Simulation summary

## Ga3AlAsSb3 [Pmm2, no. 25], +1.2% equibiaxial strain in (100)
SCAN0 results
calculated smallest direct gap: 1.389 eV